Computed values

crystal, symmetry, system, functional, a-axis lattice thermal conductivity [W/m·K], κL along b [W/m·K], lattice thermal conductivity along the c axis [W/m·K]
strontium thioaluminate (SrAl2S4), #66, evaluated at temperature T = 600 K, DFT-r2SCAN, 4.1, 1.2, 1.2